| Compound | Space group | Case | Theory | Cutoff frequency for 50% of the phonon heat transport [cm^-1] | Cutoff frequency for 90% of the phonon heat transport [cm^-1] |
|---|---|---|---|---|---|
| ordered TiGe$_{1.5}$Si$_{0.5}$ | Pmma, no. 51 | 300 K | r2SCAN | 86 | 189 |
| Al$_3$CrO$_6$ (aluminum chromium oxide) | Pc, no. 7 | 300 K | r2SCAN+U | 123 | 259 |
| ZnCr$_2$O$_6$ (zinc chromium oxide) | C2/m, no. 12 | 300 K | r2SCAN+U | 87 | 613 |
| AlSSi | R$\bar{3}$m, no. 166 | 300 K | r2SCAN+rVV10 | 100 | 188 |
| Ag$_2$HfF$_6$ (silver hafnium fluoride) | P$\bar{6}$2m, no. 189 | 300 K | r2SCAN | 71 | 243 |